DFT results

crystal & space group & functional & unit-cell volume (24 atoms) [Å³] \\
\hline
TmPS & Pnma & r²SCAN & 457.2 \\